Computed values

Q: What does HSE give for defect chalcopyrite zinc thiogallate?
A: The least vertical distance from the electrons' band to the next, near its edge, in HSE06, up to 5 eV is 0.78 eV.